{"compound": "monoclinic SiI3F5", "space_group": "Cm", "method": "r2SCAN+D4", "net spin moment [μB per atom]": 0.00}
{"compound": "orthorhombic CaLa3ON3", "space_group": "Pmm2", "method": "r2SCAN+rVV10", "formation enthalpy [eV atom⁻¹]": -1.97}